First-principles data

r²SCAN run on Tl₂AgCuTe₂ (space group P4/nmm) finished: mass density = 8.19 g/cm3, energy relative to the most stable decomposition products = 39 meV/atom, cohesive energy E_c = 2.79 eV atom⁻¹
r²SCAN run on B1 magnesium selenide, +3% uniaxial deformation along [110], cell otherwise fixed finished: CBM effective mass = 0.31 mₑ
r²SCAN run on HfZrN₂(010) (space group C2/m), 6.4 Å thick layer finished: work function Φ = 3.92 eV
scattering in proportion to the density of states in r2SCAN with spin-orbit coupling run on CeCu2P2 (space group P-3m1), temperature: 600 finished: Seebeck coefficient S at 600 K and zero doping for a scattering rate proportional to the density of states = 262 μV/K